r2SCAN run on ordered Mg0.4Zn0.6Se in R3m finished: static dielectric constant ε0 in the Fröhlich polaron model = 8.4
r2SCAN run on magnesium fluorosilicate in R-3 finished: static dielectric constant ε0 in the Fröhlich polaron model = 4.4
r2SCAN+rVV10 run on zinc-blende ZnTe finished: static dielectric constant ε0 in the Fröhlich polaron model = 10.3
r2SCAN run on pyrite-type MgSe2 in Pa-3 finished: static dielectric constant ε0 in the Fröhlich polaron model = 10.1